DFT results

Calculations on trigonal CaPbWO6 in P312 with DFT (PBEsol) yield a cell volume V of 125.2 Å³ and a number of formula units Z of 1.